PET-OMat-S+D3(BJ) (machine-learned potential) gives uzonite (As4S5) a unit cell volume (18 atoms) of 438.4 Å³.
DFT-r2SCAN predicts that Ca5Pd2Si [I4/mcm, no. 140] has a unit cell volume (32 atoms) of 843.2 Å³ and a volume per atom of 26.35 Å³.
PET-OMat-S (machine-learned potential) predicts that LiSbTe2 [R-3m, no. 166] has a unit cell volume (hexagonal axes) of 345.3 Å³ and a number of atoms in the cell of 12.
DFT-r2SCAN predicts that Mo2RuNi [I4/mmm] has a unit cell volume of 109.9 Å³ and a number of atoms in the cell of 8.